DFT results

- Zn<sub>4</sub>Pd<sub>3</sub>AgBa<sub>2</sub> (space group C222, no. 21): PET-OMat-S (machine-learned potential) formation energy -0.4 eV/atom
- Cr2Zn9Ga3 (space group P-3m1): DFT-r2SCAN field gradient Vzz (Cr) -0.24 ×10²¹ V/m², field gradient's asymmetry (Cr) 0.00, quadrupole coupling size (Cr) 0.887 MHz, highest NQR line (Cr) 0.443 MHz, field gradient Vzz (Ga) -9.57 ×10²¹ V/m², field gradient's asymmetry (Ga) 0.26
- Y<sub>2</sub>CaTe<sub>2</sub>Se<sub>2</sub> (space group P2/m, no. 10): AFQMC on the volume (against r2SCAN) correction by AFQMC to the volume -1.9 %
- Co5NiIr6 (space group Immm): DFT-r2SCAN plasma frequency 4.37 eV, rms Fermi velocity 3.49 ×10⁵ m/s, resistivity times mean free path 9.87 ×10⁻¹⁶ Ω m², lowest plasma frequency 3.89 eV, highest plasma frequency 4.79 eV, resistivity times mean free path along best axis 8.39 ×10⁻¹⁶ Ω m²